First-principles data

TiMnCuBe3 (space group R3m)
functional: DFT (r2SCAN)
cell volume V (hexagonal axes, 18 atoms): 196.2 Å³

rhombohedral As₃CTe₃Y₈ (space group R3̄m, no. 166)
functional: r2SCAN+rVV10
cell volume V (hexagonal axes, Z = 3): 1224 Å³

tetragonal Al₄AsBiSb₂ (space group I4̄2m, no. 121)
functional: PET-OMAD-S (machine-learned potential)
cell volume V: 898.0 Å³
number of formula units Z: 4
volume per atom: 28.06 Å³

Heusler GaNi₂Zr (space group Fm3̄m, no. 225)
functional: rev-vdW-DF2
cell volume V: 224.5 Å³
number of formula units Z: 4